We ran DFT-r2SCAN on B20 CoGe in P213 (remark: the magnetic order is undecided) and found that its magnetic moment is 0.00 μB/formula unit.

We ran DFT-r2SCAN on BaSrPb6 in Fm-3m and found that its total magnetic moment is 0.00 μB per formula unit.

When Heusler Co2HfSn in Fm-3m is calculated with DFT-PBE, the total magnetic moment is 2.0 μB/formula unit.

When fcc chromium dihydride is calculated with DFT-PBE (remark: not the ground state; doubtful), the total spin moment per formula unit is 0.89 μB.

When Sc2Co3Ga in P63/mmc is calculated with DFT-r2SCAN (remark: the magnetic order is undecided), the magnetic moment is 3.70 μB/formula unit.

We ran r²SCAN+rVV10 on SrP3 in C2/m and found that its total spin moment is 0.00 μB/formula unit.

When LiAgI2 in Pna21 is calculated with r²SCAN+rVV10, the total spin moment is 0.00 μB per formula unit.

When Cd2Al4SnGeAs8 in P-42m is calculated with r²SCAN+rVV10, the net magnetic moment is 0.00 μB/formula unit.

We ran r²SCAN+U on Li5Mn3Fe2O10 in P-1 and found that its total magnetic moment per formula unit is 0.00 μB.

We ran DFT-r2SCAN on Ag3Nb4O12 in R3 and found that its magnetic moment is 1.00 μB/formula unit.

We ran DFT-PBE on SrYTe2 in R-3m and found that its magnetic moment is 0.00 μB per formula unit.

We ran r²SCAN+rVV10 on TiMoTc2 in Fm-3m and found that its net moment is 0.00 μB/formula unit.